Within r²SCAN+rVV10, InLaBa$_3$Se$_6$ in R-3c is found to have an isochoric heat capacity (50 K) of 135 J/(mol K), an isochoric heat capacity (100 K) of 221 J/(mol K), an isochoric heat capacity (200 K) of 260 J/(mol K), an isochoric heat capacity (298 K) of 267 J/(mol K), an isochoric heat capacity (600 K) of 273 J/(mol K) and an isochoric heat capacity (1000 K) of 274 J/(mol K).
Al2Si2O5(OH)4 in P1 was studied in r²SCAN+rVV10, where its isochoric heat capacity (50 K) equals 17 J/(mol K), its isochoric heat capacity (100 K) equals 66 J/(mol K), its isochoric heat capacity (200 K) equals 168 J/(mol K), its isochoric heat capacity (298 K) equals 238 J/(mol K), its isochoric heat capacity (600 K) equals 333 J/(mol K) and its isochoric heat capacity (1000 K) equals 372 J/(mol K). Experiment gives it a heat capacity of 58.618 cal/(mol K) (kaolinite, 298 K).